According to HSE06 hybrid DFT, arsenic-site selenium in Ba$_{3}$As$_{2}$P$_{4}$O$_{16}$ (C2/c) has a transition level (+1/-1) above E$_{v}$ of 2.67 eV and a transition level (+1/-1) below E$_{c}$ of 3.50 eV.
According to r2SCAN meta-GGA, Ti2NbC2 (C2/c) has an enthalpy of formation of -0.8 eV per atom.